We ran r²SCAN+D4 on TeSe (P3₂21, no. 154) and found that its unit cell volume (6 atoms) is 185.9 Å³ and its volume per atom is 30.98 Å³.
When the Pd-Au-In compound PdAuIn₂ (Fm-3m, no. 225) is calculated with DFT (LDA), the unit cell volume is 283.6 Å³, the number of formula units Z is 4 and the volume per atom is 17.72 Å³.
We ran DFT (r2SCAN) on Ti₅CO₂N₂ (R-3m, no. 166) and found that its unit cell volume (hexagonal axes, Z = 3) is 292.8 Å³.
We ran DFT (r2SCAN) on the scandium indium sulfide Sc₂InS (R-3m, no. 166) and found that its unit cell volume (hexagonal axes, Z = 3) is 250.4 Å³.
We ran hybrid DFT (HSE06) on the Rb-Hg-Bi compound RbHgBi (P6₃/mmc, no. 194) and found that its unit cell volume (6 atoms) is 244.0 Å³.
When BeSnAsP (Cc) is calculated with r²SCANh, the unit cell volume (16 atoms) is 334.1 Å³.
When the Zr-Zn-In compound Zr₂ZnIn (Pmmm, no. 47) is calculated with DFT (r2SCAN), the unit cell volume is 80.73 Å³, the number of formula units Z is 1 and the volume per atom is 20.18 Å³.
When Na₂CdSiSeS₃ (Cm, no. 8) is calculated with DFT (PBEsol), the unit cell volume is 337.2 Å³ and the number of formula units Z is 2.
When the gallium niobium fluoride GaNbF₆ (Fm-3m, no. 225) is calculated with SevenNet-0 (machine-learned potential), the unit cell volume is 765.4 Å³ and the number of atoms in the cell is 32.
When rutile tantalum dioxide (P4₂/mnm, no. 136) is calculated with DFT (PBEsol), the unit cell volume (6 atoms) is 70.06 Å³ and the volume per atom is 11.68 Å³.
When the thorium technetium oxide ThTc₂O₆ (P-31m, no. 162) is calculated with DFT (r2SCAN), the unit cell volume is 118.9 Å³, the number of formula units Z is 1 and the volume per atom is 13.21 Å³.
We ran DFT (r2SCAN) on Na3MgIr2O6 (C2/m) and found that its unit cell volume (Z = 2) is 257.8 Å³ and its volume per atom is 10.74 Å³.